Simulation summary

Task: estimate the HSE06 result for trigonal Al2Hf3Zr in P-3m1, No. 164.
Answer: conventional cell volume (6 atoms) 120.6 Å³ and volume per atom 20.10 Å³